Simulation summary

When monoclinic Rb4U3Si4O17 in #12 is calculated with r²SCAN+U shifted to the HSE06 gap, the n∞ is 1.73, the ε_inf is 2.98, the refractive index n (λ = 589 nm) is 1.77, the birefringence Δn at long wavelengths is 0.138, the birefringence at a wavelength of 589 nm is 0.205 and the direct absorption onset at α = 1 μm⁻¹ is 2.78 eV. When orthorhombic Sc2RhIrAl4 in #38 is calculated with r2SCAN meta-GGA, the Sc 3d PDOS at EF (states/eV/Sc atom) is 0.86, the Rh 4d PDOS at EF (states/eV/Rh atom) is 0.34, the Ir 5d PDOS at EF (states/eV/Ir atom) is 0.36 and the Al 3p PDOS at EF (states/eV/Al atom) is 0.41. When monoclinic CaCuTeO5 in #15 is calculated with r2SCAN meta-GGA, the band gap pressure coefficient is 32.9 meV/GPa, the theoretical dE_g/d ln V is -3.41 eV, the theoretical V(∂Eg^dir/∂V) is -3.13 eV, the logarithmic volume derivative of the magnetic moment is -0.12 and the hydrostatic bulk modulus is 104 GPa. When rhombohedral ThOBr in #166 is calculated with r²SCAN+rVV10, the ionisation energy of the monolayer is 3.90 eV, the electron affinity EEA of the free-standing monolayer is 2.81 eV, the vertical distance between the top and bottom atoms of a layer is 6.90 Å, the strain ε of the layer when freed from the bulk is 0.0 %, the bulk interlayer spacing is 10.00 Å and the min. interlayer contact length is 3.89 Å. When C14H11NO4 in C2/c is calculated with HSE06 hybrid DFT, the theoretical lowest direct bandgap is 2.89 eV and the theoretical Eg^SOC is 2.89 eV. When hexagonal CdThMo3O12 in #176 is calculated with r2SCAN meta-GGA, the stiffness matrix element C11 is 67.4 GPa, the stiffness matrix element C12 is 1.7 GPa, the stiffness matrix element C13 is 29.1 GPa, the stiffness matrix element C33 is 109 GPa and the stiffness matrix element C44 is 27.3 GPa. When orthorhombic AgMnO2 in #63 is calculated with r²SCAN+U, the silver 4d occupation number per atom is 9.7, the Ag 4d-band center vs. VBM (occupied states) is -3.57 eV, the manganese 3d occupation number per atom is 4.9, the Mn 3d-band center vs. VBM (occupied states) is -3.83 eV, the oxygen 2p occupation number per atom is 5.1 and the O 2p-band center vs. VBM (occupied states) is -3.97 eV. We ran r2SCAN meta-GGA on triclinic La6CoPtIn2 in #2 and found that its Co-site Vzz is -14.1 ×10²¹ V/m², its (Vxx − Vyy)/Vzz at the Co site is 0.17, its magnitude of e²qQ/h at the Co site is 143 MHz, its highest Co NQR frequency is 30.6 MHz, its In-site Vzz is -3.65 ×10²¹ V/m² and its (Vxx − Vyy)/Vzz at the In site is 0.52. When tetragonal YPd4In8 in #139 is calculated with r2SCAN meta-GGA, the Y-site Vzz is 3.32 ×10²¹ V/m², the (Vxx − Vyy)/Vzz at the Y site is 0.00, the Pd-site Vzz is -4.27 ×10²¹ V/m², the (Vxx − Vyy)/Vzz at the Pd site is 0.28, the magnitude of e²qQ/h at the Pd site is 68.2 MHz and the highest Pd NQR frequency is 20.1 MHz. We ran r²SCAN+rVV10 on Cs4Pm3TbSe8 in R-3m and found that its convex hull distance ΔE_hull is 2 meV per atom and its crystal density is 5.48 g/cm3. When Ge substituting for Al paired with interstitial H in α-Al2O3 is calculated with HSE06 hybrid DFT, the pairing energy (isolated defects minus complex) for (Ge_Al-H_i)[+2] from Ge_Al[+1] + H_i[+1] is -0.42 eV, the pairing energy (isolated defects minus complex) for (Ge_Al-H_i)[0] from Ge_Al[+1] + H_i[-1] is 1.40 eV, the pairing energy (isolated defects minus complex) for (Ge_Al-H_i)[-1] from Ge_Al[0] + H_i[-1] is 1.54 eV and the pairing energy (isolated defects minus complex) for (Ge_Al-H_i)[-2] from Ge_Al[-1] + H_i[-1] is 0.78 eV. When In2Cr2F7 in Cmmm is calculated with r²SCAN+U, the largest on-site spin moment (sphere-integrated) is 3.21 Bohr magnetons. We ran r2SCAN meta-GGA on tetragonal Ba5Zn4Al in #123 and found that its average atomic basin volume of barium from Bader analysis is 31.2 Å^3, its average atomic basin volume of zinc from Bader analysis is 36.5 Å^3 and its average atomic basin volume of aluminum from Bader analysis is 40.8 Å^3. We ran DFT (PBEsol) on monoclinic Mo2Ru2CN in #6 and found that its intrinsic resistivity at 300 K is 47 uOhm cm. When orthorhombic MgIn4ON4 in #26 is calculated with r²SCAN+rVV10, the crystal density is 6.23 g/cm3, the E_hull (compound itself excluded from the hull) is 67 meV per atom and the energy of cohesion is 4.10 eV per atom. We ran r2SCAN meta-GGA on orthorhombic MoCu5 in #65 and found that its N(E) within ~0.2 eV of EF is 0.498 states/eV per atom. When triclinic Y9Fe4Ni2 in #2 (double counting: fixed, bands: pbesol, kelvin: 600) is calculated with PBEsol+DMFT at 600 K with a fixed double counting, paramagnetic, the paramagnetic DMFT band gap is 0.0 eV, the DMFT mass enhancement is 1.85, the γ_DMFT per f.u. is 100.1 mJ/(mol K²), the largest PM-state long-lived site magnetic moment along one axis calculated with DMFT is 1.21 Bohr magnetons and the max. local √⟨m_z²⟩ (DMFT) is 2.12 Bohr magnetons. We ran HSE06 hybrid DFT on In3AlAs3Sb in Pmm2 and found that its enthalpy of formation is -0.4 eV per atom. When trigonal PbGaIO6 in #149 is calculated with r2SCAN meta-GGA, the conduction-band effective mass is 0.55 m0. We ran r²SCAN+rVV10 on monoclinic KAgTiSe3 in #11 and found that its selenium 4p occupation number per atom is 4.7 and its Se 4p-band center vs. VBM (occupied states) is -2.77 eV. We ran r²SCAN+rVV10 on fcc Ag(111) deposited on hexagonal MoS2(0001) (remark: this method failed a lab check: work of separation) and found that its work of interfacial separation is 0.726 J/m². We ran r2SCAN meta-GGA on a neutral Ga vacancy in cubic PtGa in #198 and found that its change in net spin moment caused by a single vacancy is 0.00 Bohr magnetons. We ran r²SCAN+SOC on monoclinic Sr2AcBiO6 in #14 and found that its spin splitting of the valence band is 0.00 meV, its valence-band spin-splitting coefficient α is 0.00 eV Å, its SOC-induced conduction-band spin splitting is 0.00 meV and its spin-splitting coefficient α for conduction electrons is 0.00 eV Å. We ran r²SCAN+rVV10 on tantalum lead oxide glass (Ta0.9Pb0.1O2.35) (remark: a learned potential made the glass; this method failed its lab check; its conductivities tend to be low) and found that its vibrational thermal conductivity at 100 K in the Allen–Feldman model is 0.328 W m-1 K-1, its vibrational thermal conductivity at 150 K in the Allen–Feldman model is 0.438 W m-1 K-1, its vibrational thermal conductivity at 200 K in the Allen–Feldman model is 0.516 W m-1 K-1, its vibrational thermal conductivity at 250 K in the Allen–Feldman model is 0.574 W m-1 K-1, its vibrational thermal conductivity at 400 K in the Allen–Feldman model is 0.673 W m-1 K-1 and its vibrational thermal conductivity at 500 K in the Allen–Feldman model is 0.706 W m-1 K-1.